Ti3Pd5 on a GaAs (110) substrate was studied in r²SCAN with HSE06 band edges (remark: this method failed its lab check), where its barrier height ΦBn equals 0.45 eV and its barrier height ΦBp equals 0.77 eV.
Sb substituting for Si at the NiSi2(110)/Si(110) interface (2D concentration of 1.59×10¹⁴ atoms per cm²) was studied in HSE06 (remark: a nearly equal site gives another shift; an idealized interface; the same calculation in r2SCAN failed its lab check), where its electron Schottky barrier height equals 0.32 eV and its φB,p equals 0.83 eV.
Yb3Si5 on a Ge (111) substrate was studied in r²SCAN with HSE06 band edges (remark: this method failed a lab check: a barrier's change between two nitrides or other such compounds on Si or Ge), where its barrier height ΦBn equals 0.456 eV and its barrier height ΦBp equals 0.197 eV.
the TmTl (100) (Pm-3m)/YSF (10-10) (P63/mmc) contact was studied in r²SCAN+rVV10 with HSE06 band edges (remark: this method failed a lab check: a barrier's change between two metals on one substrate; 4f levels left out), where its barrier height ΦBn equals 0.0795 eV and its barrier height ΦBp equals 3.45 eV.
Pnma PtGe(101) on R3m MoS2(0001) was studied in r²SCAN+rVV10 with HSE06 band edges (remark: this method failed a lab check: a barrier's change between two metals on one substrate), where its barrier height ΦBn equals 0.434 eV and its barrier height ΦBp equals 0.977 eV.
Within r²SCAN with HSE06 band edges, RuO2 on an AlGaN2 (10-10) substrate (remark: this method failed its lab check) is found to have a barrier height ΦBn of 2.41 eV and a barrier height ΦBp of 1.77 eV.
Ir2Si on an α-Ga2O3 (0001) substrate was studied in r²SCAN with HSE06 band edges (remark: this method failed its lab check), where its barrier height ΦBn equals 0.47 eV and its barrier height ΦBp equals 4.15 eV.
Within r²SCAN+rVV10 with HSE06 band edges, the Ti3AlN (100) (Pm-3m)/BaSnO3 (100) (Pm-3m) contact (remark: this method failed a lab check: a barrier's change between two metals on one substrate) is found to have a barrier height ΦBn of -0.754 eV and a barrier height ΦBp of 3.34 eV.
the C (0001) (P63/mmc)/SiO2 (101) (P41212) contact was studied in r²SCAN+rVV10 with HSE06 band edges (remark: this method failed a lab check: a barrier's change between two metals on one substrate), where its barrier height ΦBn equals 2.03 eV and its barrier height ΦBp equals 5.52 eV.
Y2Au on an InP (110) substrate was studied in r²SCAN with HSE06 band edges (remark: this method failed its lab check), where its barrier height ΦBn equals 0.21 eV and its barrier height ΦBp equals 1.13 eV.
Fm-3m Ag(111) on F-43m InAs(111)A was studied in r²SCAN+rVV10 with HSE06 band edges (remark: this method failed a lab check: a barrier's change between two metals on one substrate), where its barrier height ΦBn equals -0.266 eV and its barrier height ΦBp equals 0.556 eV.
Within r²SCAN+rVV10 with HSE06 band edges, the NiSi (111) (Pnma)/Al2Ge2O7 (100) (C2/c) contact (remark: this method failed a lab check: a barrier's change between two metals on one substrate) is found to have a barrier height ΦBn of 2.52 eV and a barrier height ΦBp of 3.14 eV.
Within r²SCAN+rVV10 with HSE06 band edges, Fm-3m Al(110) on Pnma Ca3AsN(100) (remark: this method failed a lab check: a barrier's change between two metals on one substrate) is found to have a barrier height ΦBn of 0.66 eV and a barrier height ΦBp of 0.97 eV.
Within r²SCAN+rVV10 with HSE06 band edges, the Rh (110) (Fm-3m)/MgSe2 (110) (Pa-3) contact (remark: this method failed a lab check: a barrier's change between two metals on one substrate) is found to have a barrier height ΦBn of 1.52 eV and a barrier height ΦBp of 1.15 eV.
Within r²SCAN+rVV10 with HSE06 band edges, R-3m PdCoO2(0001) on P-3m1 CaCd2P2(0001) (remark: this method failed a lab check: a barrier's change between two metals on one substrate) is found to have a barrier height ΦBn of 0.32 eV and a barrier height ΦBp of 1.30 eV.
Within r²SCAN with HSE06 band edges, ScP on a Si (100) substrate (remark: this method failed its lab check) is found to have a barrier height ΦBn of 0.29 eV and a barrier height ΦBp of 0.83 eV.
the CuAl2 (110) (I4/mcm)/CaPdF6 (01-12) (R-3) contact was studied in r²SCAN+rVV10 with HSE06 band edges (remark: this method failed a lab check: a barrier's change between two metals on one substrate), where its barrier height ΦBn equals 1.94 eV and its barrier height ΦBp equals 2.50 eV.
Within r²SCAN+rVV10 with HSE06 band edges, the TaTe4 (100) (P4/mcc)/RbCl (100) (Fm-3m) contact (remark: this method failed a lab check: a barrier's change between two metals on one substrate) is found to have a barrier height ΦBn of 3.94 eV and a barrier height ΦBp of 2.36 eV.
Within r²SCAN with HSE06 band edges, W on a ZnTe (110) substrate (remark: this method failed a lab check: a barrier's change between two contacts on one III–V crystal; this method failed a lab check: a barrier's change between two nitrides or other such compounds on Si or Ge) is found to have a barrier height ΦBn of 1.19 eV and a barrier height ΦBp of 0.77 eV.
TaGe2 on an InP (100) substrate was studied in r²SCAN with HSE06 band edges (remark: this method failed a lab check: a barrier's change between two contacts on one III–V crystal; this method failed a lab check: a barrier's change between two nitrides or other such compounds on Si or Ge), where its barrier height ΦBn equals 0.39 eV and its barrier height ΦBp equals 0.95 eV.
Within r²SCAN+rVV10 with HSE06 band edges, Pm-3n W(110) on Imma SiB3(010) (remark: this method failed a lab check: a barrier's change between two metals on one substrate) is found to have a barrier height ΦBn of 0.626 eV and a barrier height ΦBp of 1.56 eV.
Within r²SCAN with HSE06 band edges, YPb2 on InAlAs2(001) (remark: this method failed its lab check) is found to have a barrier height ΦBn of 0.25 eV and a barrier height ΦBp of 1.11 eV.
Measurements on Al on AlAs find a Schottky barrier for electrons of 0.83 eV (single crystal, film, (100) face, MBE (3x2) surface) and a Schottky barrier for holes of 1.4 eV. the Al (110) (Fm-3m)/AlAs (110) (F-43m) contact was studied in r²SCAN+rVV10 with HSE06 band edges (remark: this method failed a lab check: a barrier's change between two metals on one substrate), where its barrier height ΦBn equals 0.924 eV and its barrier height ΦBp equals 1.06 eV.
Hf3Ge2 on Si(111) was studied in r²SCAN with HSE06 band edges, where its barrier height ΦBn equals 0.17 eV and its barrier height ΦBp equals 0.95 eV.